According to r2SCAN, Sr4Ni2Pt6Si3Ge5 in Fmm2 has a unit-cell volume of 1497 Å³ and a number of atoms in the cell of 80.
At the rVV10 level, C2H7ClN4O5 in P21/c shows a unit-cell volume (76 atoms) of 709.3 Å³.
According to PBEsol, Ba4PtLi in C2/m has a unit cell volume of 575.1 Å³ and a number of formula units Z of 2.
At the rev-vdW-DF2 level, ScGe2InTe5 in P3m1 shows a volume of the conventional unit cell of 260.9 Å³ and a number of formula units Z of 1.
At the MACE-MPA-0 (machine-learned potential) level, MnRuNiGe in F-43m shows a unit-cell volume (Z = 4) of 210.0 Å³.
According to r2SCAN+D3(BJ)-ATM+SOC, HfTaGe in Ima2 has a cell volume V of 211.9 Å³ and a number of atoms in the cell of 12.
At the HSE06+D3 level, CrF2 in P21/c shows a unit-cell volume (6 atoms) of 77.16 Å³.
According to EAM (force field), TaMo6 in Fmmm has a unit cell volume of 445.3 Å³, a number of formula units Z of 4 and a volume per atom of 15.90 Å³.